Calculations on CdSn (Pm-3m) with DFT-HSE06 yield a cell volume V (2 atoms) of 50.78 Å³. With DFT-PBEsol, we obtain for hexagonal Ti3CuC2 (P63/mmc, #194) a conventional cell volume (Z = 2) of 140.9 Å³. Calculations on pyrochlore La2Sn2O7 with DFT-HSE06 yield a unit-cell volume (Z = 8) of 1225 Å³. Calculations on monoclinic Sn4Se5Te3 (Cm, #8) with optB88-vdW yield a unit cell volume of 770.2 Å³ and a number of atoms in the cell of 24.